DFT results

Formula, Symmetry, System, Theory, Remark, Result, observed
Ba2CePuO6, P2_1/c, -, r2SCAN, -, magnetic moment on the cerium atom 0.06 μB; magnetic moment on the plutonium atom 3.53 μB, -
Ni2PtGeO6, R3, temperature: 300, Boltzmann equation in r²SCAN+U, -, "average phonon linewidth-to-frequency ratio at room temperature from the Boltzmann transport equation with r2SCAN+U 1.05 %; proportion of κ_lat due to intermode phonon tunnelling at room temperature (Boltzmann transport, r²SCAN+U) 1.06 %", -
WMo3, Cmmm, -, r2SCAN, -, L* value 81; a* (CIELAB colour) 1; yellowness (b*) -1; chroma C* 1, -
CaMnSnO4, Imma, -, r²SCAN+SOC, -, MAE/V 0.073 MJ/m³; magnetic anisotropy energy (MAE) 0.043 meV per magnetic atom, -
NiTaO4, P2/c, -, "Meep, on r²SCAN with the gap of HSE06", -, 193 nm extinction ratio as a wire-grid polarizer 39.7 dB; optical transmission through the wire-grid polarizer (WGP) at 193 nm 26 %, -
Bi2Ge3Se6, R3m, -, HSE06+SOC, -, "Sa (undoped, 900 K) -11 μV K⁻¹", -
PdPt4Au2, Cmmm, -, r2SCAN, -, ρ_calc 18.9 g cm⁻³, -
(100) BaCoP2O7 surface, P-1, "O termination above O and BaCoO, from the bulk band edges", r²SCAN+U, -, VBM depth below vacuum 6.74 eV, -
CuInSn, R-3m, -, GAM, -, formation enthalpy 0.12 eV atom⁻¹, -
MnFeN2, I-42d, -, r2SCAN, -, (ρλ)_max (worst transport axis) 30.4 ×10⁻¹⁶ Ω m²; degree of transport spin polarisation -100 %, -
SrBi2S4, R-3m, -, r²SCAN+rVV10, -, theoretical band gap 1.39 eV, -
GaSnON, Pca21, at 600 K, r²SCAN+rVV10, -, phonon frequency below which 50% of the heat is carried 43 cm^-1; phonon frequency below which 90% of the heat is carried 126 cm^-1, -
Y3GaSe6, Cmc2_1, -, r²SCAN+rVV10, -, average Bader volume per Y atom 15.4 Å3; average Bader volume per Ga atom 14.8 Å3; average Bader volume per Se atom 32.8 Å3, -
Sn2Se3S, P-1, -, r²SCAN+rVV10, -, formation enthalpy -0.45 eV atom⁻¹, -
antimony thiophosphate, P-1, "As on the S site, Wyckoff site 2i, x = 0.2, y = 0.87, z = 0.75", r²SCAN+rVV10 with HSE06 band edges, -, no-phonon line energy for electron trapping by the defect in charge state 0 1.71 eV; reorganisation energy λ for electron capture by a centre of charge 0 0.72 eV; mean phonon energy ħω for electron capture at q = 0 25 meV; classical barrier height Eb for radiationless electron capture at defect charge 0 0.34 eV; PL peak position for radiative electron capture by the 0 charge state 0.99 eV; 300 K emission peak width (FWHM) for capture of a CBM electron by the 0 charge state 0.47 eV, -
BaSrCu2O4, Amm2, -, r2SCAN, -, electron DOS effective mass 11 m_e; effective conduction band density of states (300 K) 9e+20 cm⁻³; CB1–CB2 separation within the CBM spin channel 0.27 eV; effective hole mass 0.89 m_e; density-of-states mass md* for holes 5.9 m_e; effective density of states in the valence band at room temperature 3.6e+20 cm⁻³, -
HfRh4Zn3, R-3m, -, r2SCAN, -, DOS(EF) 0.40 per eV per atom, -
K2FePu3O12, C2/m, -, r2SCAN, -, ΔE_hull 110 meV per atom; cohesive energy (E_coh) 5.13 eV atom⁻¹; ρ_calc 5.71 g cm⁻³; SOC-corrected formation energy -2.424 eV atom⁻¹, -
Nd2CuGe2O8, Cm, -, r²SCAN shifted to the HSE06 gap, -, long-wavelength refractive index 1.86; electronic part of the relative permittivity (εel) 3.46; RI at 589 nm 1.89; birefringence Δn at long wavelengths 0.087; birefringence at 589 nm 0.098; Abbe no. 44, -
Zr2Cu2GeSiP2, P-4m2, -, PET-MAD-S 1.6 (machine-learned potential), -, formation enthalpy -0.78 eV atom⁻¹, -
Ag2Ga2S3Te, C2, ε_biax = -0.75% in the (010) plane, PBEsol, -, theoretical band gap 0.72 eV, -
Ga4Sb3As, P-43m, -, HSE06, -, theoretical band gap 0.47 eV, "GaAs0.25Sb0.75 (alloy, F-43m): band gap 0.68 eV (polycrystal, 300 K, optical)"
Zr3C2S, P63/mmc, "neutral S-on-C antisite, 48-atom cell", PBEsol, -, DOS near EF (about ±0.4 eV) 0.298 states/eV per atom, -
Sc3Se2S, Immm, -, PBEsol, without LO-TO splitting, highest optical phonon frequency at Γ 372 cm^-1, -
(010) orthorhombic calcium metaplumbate surface, -, "CaO termination above O, from the bulk band edges", r2SCAN, -, CBM depth below vacuum 4.11 eV, -
(111) Fe5Ga3Ge2 surface, Cmcm, -, r2SCAN, -, γ_surf 1.48 J/m2, -
SrIrAl4, Pmma, -, r2SCAN, -, imaginary part of the dielectric constant due to interband transitions at 0.5 eV 16; imaginary part of the dielectric constant due to interband transitions at 0.75 eV 11; imaginary part of the dielectric constant due to interband transitions at 1 eV 12; imaginary part of the dielectric constant due to interband transitions at 1.25 eV 11; imaginary part of the dielectric constant due to interband transitions at 1.5 eV 14; imaginary part of the dielectric constant due to interband transitions at 2 eV 22, -
Hf4ZrSe8Te2, P3m1, external pressure of 2 GPa, HSE06, -, theoretical band gap 0.00 eV, -
Na4NdPu3S8, R-3m, -, r²SCAN shifted to the HSE06 gap, 4f levels left out, theoretical excess of the optical onset over the energy gap 0.01 eV; absorption threshold for vertical transitions at α = 10 μm⁻¹ 2.78 eV; optical absorption coefficient for vertical transitions at a wavelength of 589 nm 0.00 per μm; ideal solar cell efficiency for a 0.5 μm thick absorber with direct absorption only 15.3 %, -
SrAg2Se2, P-3m1, -, r2SCAN, -, lowest zone-centre optic mode frequency (negative when imaginary) 50.73 cm^-1, -
Rb2ZnH4, Pnma, electrons, r²SCAN+SOC, -, peak τ-scaled power factor σS²/τ at room temperature 16 ×10¹⁰ W/(m K² s); peak τ-scaled power factor σS²/τ at 600 K 36 ×10¹⁰ W/(m K² s); peak τ-scaled power factor σS²/τ at 900 K 53 ×10¹⁰ W/(m K² s), -
Rb4HfO4, P-1, -, r2SCAN, -, elastic stiffness constant C44 13.5 GPa; elastic stiffness constant C55 13.7 GPa; elastic stiffness constant C66 13.0 GPa; elastic stiffness constant C14 -2.1 GPa; elastic stiffness constant C15 5.9 GPa; elastic stiffness constant C16 -2.3 GPa, -